According to AMSET without the carriers' screening of phonons (r2SCAN's bands fitted to HSE06's, with spin-orbit coupling), BaGe₂As₂ (space group P4₂mc) (temperature: 900, bands: hse06, carriers: holes, doping: 19) has a p-type carrier mobility at 900 K computed with AMSET of 35 cm²/(V s), a μh (AMSET, 900 K, second-best axis) of 36 cm²/(V s), a Fröhlich scattering fraction for holes in the impurity-free crystal at 900 K of 98 %, a hole POP scattering rate at 900 K (undoped crystal) of 135.4 per ps, a μh (p = 10¹⁹ cm⁻³, 900 K, AMSET) of 32 cm²/(V s) and a p-type conductivity at p = 10¹⁹ cm⁻³ and 900 K (AMSET) of 52 S/cm.